Calculated properties

Calculations on CeZrSbO$_{6}$ (space group P312) with DFT (PBEsol) yield a formation energy of -2.7 eV per atom.

With PET-MAD-S 1.6 (machine-learned potential), we obtain for ordered In$_{0.75}$Ga$_{0.25}$Te$_{0.25}$Se$_{0.75}$ (space group Pm) a formation energy of -0.5 eV per atom.